Formula & Symmetry & Theory & Remark & Result \\
\hline
ScHf5Si4 & P4/m & r2SCAN & - & cell volume V (Z = 1) 180.8 Å³ \\
Sn3N4 & P31c, trigonal & PBEsol & - & cell volume 473.0 Å³; number of atoms in the cell 28 \\
TiIrZn2 & I4/mmm, tetragonal & r2SCAN & - & volume of the unit cell (Z = 2) 111.9 Å³ \\
Ti4RuAg & P4/mmm, tetragonal & r2SCAN & - & unit cell volume 97.22 Å³; number of atoms in the cell 6 \\
TaNb2Mo3 & P4/mmm, tetragonal & r2SCAN & - & volume of the unit cell 99.96 Å³; number of formula units Z 1 \\
Ba4Zn2AsPBi2 & Cm, monoclinic & PBE & - & volume of the unit cell 685.7 Å³; number of formula units Z 2 \\
Hg7Cu & I4/mmm, tetragonal & r2SCAN & doubtful: it relaxed to a cell whose proportions differ from the given one's by over 8% & unit-cell volume 369.0 Å³; number of formula units Z 2 \\
Ti3Te2 & I4/mmm, tetragonal & optPBE-vdW & - & volume of the unit cell (10 atoms) 227.2 Å³ \\
rock-salt NaCl & Fm-3m & r2SCAN & - & volume of the conventional unit cell 174.3 Å³; number of formula units Z 4 \\
Hf3In & Fmmm & r2SCAN & - & conventional cell volume 348.5 Å³; number of atoms in the cell 16 \\
NbMoRuCo3 & R3m & r2SCAN & - & cell volume (hexagonal axes) 239.0 Å³; number of formula units Z 3 \\
Ag9Cu & P4/m, tetragonal & r2SCAN & - & unit cell volume 167.3 Å³; number of formula units Z 1 \\
Hg4NbCl6 & P-31m, trigonal & r²SCAN+rVV10 & - & cell volume V (Z = 1) 272.5 Å³ \\
K2Mo2O7 & P-1, triclinic & revPBE & it relaxed far from the starting structure & unit cell volume (22 atoms) 418.9 Å³ \\
MgV2O6 & C2/m, monoclinic & r2SCAN & doubtful: this method may have relaxed the cell to another structure than the given one & cell volume 233.1 Å³; number of formula units Z 2 \\
CaAgBi & P4/nmm & WC & - & cell volume (6 atoms) 156.5 Å³; volume per atom 26.09 Å³ \\